{"formula": "rhombohedral Ba2PdAu6Si", "sg": "R-3m", "xc": "r²SCAN", "quadrupole coupling size (Pd) [MHz]": 94.4, "highest NQR line (Pd) [MHz]": 28.3, "field gradient Vzz (Si) [×10²¹ V/m²]": 2.07, "field gradient's asymmetry (Si)": 0.00}